DFT results

- monoclinic InSe (indium(II) selenide) in C2/m: r²SCAN+rVV10 In–Se nearest-neighbor distance 2.65 angstrom
- BaW3O9 in Pmma: r²SCAN+U W–O nearest-neighbor distance 1.84 angstrom, Ba–O nearest-neighbor distance 2.71 angstrom
- triclinic I6NaTiTl2 in P1: r²SCAN+U+rVV10 Ti–I nearest-neighbor distance 2.81 angstrom, Na–I nearest-neighbor distance 3.08 angstrom, Tl–I nearest-neighbor distance 3.45 angstrom
- rhombohedral Ca3Rh8Sc in R3m: r²SCAN nearest-neighbour spacing d(Rh–Rh) 2.59 angstrom, Sc–Rh nearest-neighbor distance 3.02 angstrom, Ca–Rh nearest-neighbor distance 3.05 angstrom
- Li3Cr3SiO8 in R-3m: r²SCAN+U Si–O nearest-neighbor distance 1.80 angstrom, Cr–O nearest-neighbor distance 1.98 angstrom, Li–O nearest-neighbor distance 2.11 angstrom
- orthorhombic InLiSeTe in I2_12_12_1: r²SCAN+rVV10 Li–Se nearest-neighbor distance 2.55 angstrom, In–Se nearest-neighbor distance 2.62 angstrom, Li–Te nearest-neighbor distance 2.74 angstrom
- trigonal Cl6NaPaTl in P-31c: r²SCAN+rVV10 Pa–Cl nearest-neighbor distance 2.65 angstrom, Na–Cl nearest-neighbor distance 2.78 angstrom, Tl–Cl nearest-neighbor distance 3.15 angstrom
- Fe3Pd4Cu2 in C2/m: r²SCAN nearest-neighbour spacing d(Cu–Cu) 2.51 angstrom, Pd–Cu nearest-neighbor distance 2.59 angstrom, Fe–Pd nearest-neighbor distance 2.60 angstrom
- tetragonal GeRh2SiSr in I4mm: r²SCAN Rh–Si nearest-neighbor distance 2.37 angstrom, Rh–Ge nearest-neighbor distance 2.46 angstrom, Sr–Ge nearest-neighbor distance 3.25 angstrom
- trigonal CaIrO6Zr in P-31c: r²SCAN Ir–O nearest-neighbor distance 1.93 angstrom, Zr–O nearest-neighbor distance 2.10 angstrom, Ca–O nearest-neighbor distance 2.38 angstrom
- monoclinic BrClK in C2/m: r²SCAN+rVV10 nearest-neighbour spacing d(Br–Br) 2.40 angstrom, Br–Cl nearest-neighbor distance 2.88 angstrom, K–Cl nearest-neighbor distance 3.08 angstrom
- BaCu6Si2 in P4/mmm: r²SCAN Cu–Si nearest-neighbor distance 2.33 angstrom, nearest-neighbour spacing d(Cu–Cu) 2.50 angstrom, Ba–Si nearest-neighbor distance 3.48 angstrom
- orthorhombic CoSn2Sr in Cmcm: r²SCAN Co–Sn nearest-neighbor distance 2.57 angstrom, Sr–Sn nearest-neighbor distance 3.47 angstrom
- triclinic C19H12O2S in P-1: r²SCAN+rVV10 C–H nearest-neighbor distance 1.08 angstrom, C–O nearest-neighbor distance 1.22 angstrom, nearest-neighbour spacing d(C–C) 1.38 angstrom, C–S nearest-neighbor distance 1.73 angstrom
- monoclinic P2S3SnY6 in C2/m: r²SCAN Y–P nearest-neighbor distance 2.77 angstrom, Y–S nearest-neighbor distance 2.77 angstrom, Y–Sn nearest-neighbor distance 2.94 angstrom
- trigonal KRhTe2 in P-3m1: r²SCAN+rVV10 Rh–Te nearest-neighbor distance 2.69 angstrom, K–Te nearest-neighbor distance 3.47 angstrom
- triclinic Bi4Fe3MnO12 in P1: r²SCAN+U Mn–O nearest-neighbor distance 1.91 angstrom, Fe–O nearest-neighbor distance 1.93 angstrom, Bi–O nearest-neighbor distance 2.22 angstrom
- tetragonal Cu8Sc in I4/mmm: r²SCAN nearest-neighbour spacing d(Cu–Cu) 2.47 angstrom, Sc–Cu nearest-neighbor distance 2.63 angstrom
- tetragonal NbPd2Pt5 in I4/mmm: r²SCAN Nb–Pt nearest-neighbor distance 2.75 angstrom, nearest-neighbour spacing d(Pt–Pt) 2.75 angstrom, Pd–Pt nearest-neighbor distance 2.79 angstrom
- orthorhombic Na3NbS4 in Fdd2: r²SCAN Nb–S nearest-neighbor distance 2.27 angstrom, Na–S nearest-neighbor distance 2.81 angstrom
- orthorhombic FeBr2 (iron dibromide) in Ibam: r²SCAN+U+rVV10 Fe–Br nearest-neighbor distance 2.48 angstrom
- trigonal BiO6UV in P-31c: r²SCAN+U V–O nearest-neighbor distance 2.02 angstrom, U–O nearest-neighbor distance 2.09 angstrom, Bi–O nearest-neighbor distance 2.38 angstrom
- Ag3As in Pm-3m: r²SCAN nearest-neighbour spacing d(Ag–Ag) 2.92 angstrom, Ag–As nearest-neighbor distance 2.92 angstrom
- cubic AsMn2V in Fm-3m: r²SCAN Mn–As nearest-neighbor distance 2.65 angstrom, V–Mn nearest-neighbor distance 2.65 angstrom